Crystal & Symmetry & System & Theory & Remark & Result & experiment \\
\hline
GeGa$_{2}$S$_{4}$ & I$\bar{4}$m2 & - & PET-OMAD-S (machine-learned potential) & - & V/N 18 A^3/atom & - \\
ScIBr2 & C2/m & - & r2SCAN+rVV10 & - & V/N 33 A^3/atom & - \\
amorphous ZrSiO (atomic ratio Zr:Si:O = 16.7:16.7:66.7) & - & Na$_\text{i}$ defect, average over sites & DFT (r2SCAN) & the same calculation in HSE06 failed its lab check; a learned potential made the glass & donor level (+/0) above E$_{v}$ 3.89 eV & - \\
CuNiO$_{2}$ & Pmmm & 3:3 superlattice & hybrid DFT (HSE06) & - & calculated energy gap 0.0 eV & CuNiO2 (phase not stated): band gap 2.4 eV (sol-gel film, grain size 115 nm) \\
Ba$_{4}$CuRe$_{2}$O$_{12}$ & C2/m & - & DFT (r2SCAN) & - & net spin moment 0.1 μB per atom & - \\
Mo$_{3}$Cr & Fm$\bar{3}$m & - & DFT (r2SCAN) & - & plasma frequency ω$_{p}$ 5.43 eV; √⟨v_F²⟩ 5.87 ×10⁵ m/s; ρλ 10.4 ×10⁻¹⁶ Ω m²; current spin polarisation P -13 % & - \\
LaNiRhGaP & P4/nmm & - & DFT (r2SCAN) & - & P 3p PDOS per atom integrated over occupied states 3.8; occupied P 3p band centre relative to E$_{F}$ -4.20 eV & - \\
AuInCr$_{4}$S$_{8}$ & F$\bar{4}$3m & at T = 300 K & DFT (r2SCAN) & - & lattice thermal conductivity κ$_{L}$ 3.3 W/(m K); lattice thermal conductivity without isotope scattering 3.4 W/(m K); phonon thermal conductivity for a grain size of 100 nm 2.4 W/(m K); lattice thermal diffusivity α$_{L}$ 1.7 mm²/s; constant-volume volumetric heat capacity ρc_v 1.93 MJ/(m³ K); heat-capacity-weighted anharmonic phonon linewidth as a percentage of frequency 1.5 & - \\
Ir$_{2}$CuGa & Fm$\bar{3}$m & - & DFT (r2SCAN) & - & wavenumber of the lowest-lying optical phonon at the Brillouin zone centre (negative if imaginary) 126.0 cm^-1 & - \\
Ti$_{8}$P$_{2}$Sb$_{5}$As & Fmm2 & - & PBEsol+DMFT & - & largest lasting magnetic moment of any d shell in the paramagnetic regime 0.199 μ_B; maximum short-time (τ = 0) d-shell moment 1.637 μ_B; quasiparticle mass renormalization 1.238 & - \\
chalcopyrite CdSnAs2 & I-42d & - & r2SCAN+rVV10 & - & √⟨u²⟩ per Cartesian component for Cd at 298 K 0.136 Å; √⟨u²⟩ per Cartesian component for Sn at 298 K 0.106 Å; √⟨u²⟩ per Cartesian component for As at 298 K 0.110 Å & - \\
TlBi2CuS4 & Cmcm & - & r2SCAN+rVV10 & - & V/N 24 A^3/atom & - \\
WS$_{2}$/PtTeS van der Waals heterostructure & - & - & r2SCAN+rVV10 with HSE06 band edges & this method failed a lab check: barrier for holes & valence band lineup (PtTeS measured from WS$_{2}$) -0.601 eV & - \\
VCrMnGe & F$\bar{4}$3m & - & DFT (r2SCAN) & - & second-order elastic constant C$_{11}$ 266 GPa; second-order elastic constant C$_{12}$ 152 GPa; second-order elastic constant C$_{44}$ 133 GPa & - \\
cubic GaP(110)/cubic CaTe(100) interface & - & - & r2SCAN+rVV10 with HSE06 band edges & - & valence band lineup (GaP measured from CaTe) -0.526 eV; conduction band lineup (GaP measured from CaTe) -0.337 eV & - \\
Pt2GaBi & P21/m & - & DFT (r2SCAN) & - & real part ε$_{1}$ of the complex permittivity for 633 nm light -9.9; imaginary part of the dielectric function at 633 nm 18 & - \\
KMnPuSe$_{3}$ & Cmcm & - & r2SCAN+rVV10 & - & average electron effective mass 9.70 m₀ & - \\
V$_{2}$WAl & Ama2 & - & DFT (r2SCAN) & - & theoretical density 9.11 g/cm^3 & - \\
RhIr$_{5}$ & P4/mmm & - & DFT (r2SCAN) & - & real part ε$_{1}$ of the complex permittivity for 633 nm light -24; imaginary part of the dielectric function at 633 nm 38 & - \\
ScRuZn & I4mm & - & DFT (r2SCAN) & - & EFG tensor eigenvalue V$_{zz}$ for Sc 0.37 ×10²¹ V/m²; asymmetry parameter of the electric field gradient at Sc 0.00; Sc NQCC (absolute value) 1.98 MHz; highest Sc NQR frequency 0.424 MHz; EFG tensor eigenvalue V$_{zz}$ for Ru 2.38 ×10²¹ V/m²; asymmetry parameter of the electric field gradient at Ru 0.00 & - \\
AgPdO$_{2}$ & Pmmm & - & hybrid DFT (HSE06) & - & calculated energy gap 0.0 eV & - \\
V3Si on ZnS(110) & - & - & DFT (r2SCAN) & - & interface energy E$_{int}$ 0.62 J m-2 & - \\
VFe$_{14}$Al & Pm$\bar{3}$m & - & DFT (r2SCAN) & - & formation energy per atom -0.1 eV/atom & - \\
TiCu$_{2}$Au$_{3}$ & P4/mmm & - & DFT (r2SCAN) & - & ρ × λ (worst axis) 13.1 ×10⁻¹⁶ Ω m²; current spin polarisation P 2 % & - \\
Nd$_{4}$GaSbS$_{9}$ & Aea2 & - & DFT (r2SCAN) & 4f levels left out & ΔE$_{hull}$ 0.0 meV per atom; theoretical density 4.92 g/cm^3; formation energy with SOC -1.796 eV/atom & density 5.057 g/cm³ (orthorhombic, X-ray density) \\
RbVBr$_{6}$ & F$\bar{4}$3m & uniaxial strain ∥ [001]: +1.5% & PET-OMat-S+D3(BJ) (machine-learned potential) & - & V/N 33 A^3/atom & - \\
In$_{6}$Se$_{7}$ & P2$_{1}$/m & - & HSE06 + spin-orbit coupling & - & σ/τ (undoped, 300 K) 0.0024 ×10¹⁸ per Ω m s; σ/τ (undoped, 600 K) 0.13 ×10¹⁸ per Ω m s; σ/τ (undoped, 900 K) 0.63 ×10¹⁸ per Ω m s & - \\
Sc$_{2}$Pt$_{2}$Au & P4/mbm & - & DFT (r2SCAN) & - & real part ε$_{1}$ of the complex permittivity for 633 nm light -4.5; imaginary part of the dielectric function at 633 nm 16 & - \\
Cu4Au5Ga & P4/mmm & - & DFT (r2SCAN) & - & optical absorption per unit volume of a small spherical particle in water between 400 and 700 nm 26 μm²/μm³; optical absorption per unit volume of a small spherical particle in water between 700 and 1350 nm 1.3 μm²/μm³ & - \\
Ti$_{6}$PdSe$_{2}$ & P$\bar{6}$2m & - & DFT (r2SCAN) & - & optical absorption per unit volume of a small spherical particle in water between 400 and 700 nm 14 μm²/μm³; optical absorption per unit volume of a small spherical particle in water between 700 and 1350 nm 3.8 μm²/μm³ & - \\
IrTaO$_{4}$ & I4$_{1}$md & - & DFT (r2SCAN) & - & mean net atomic charge of Ir from Bader analysis 1.57 e; mean net atomic charge of Ta from Bader analysis 2.97 e; mean net atomic charge of O from Bader analysis -1.14 e & - \\
PbAu$_{2}$S$_{4}$ & I4$_{1}$/a & - & DFT (r2SCAN) & - & NN Au–S separation 2.36 Å; NN Pb–S separation 3.05 Å & - \\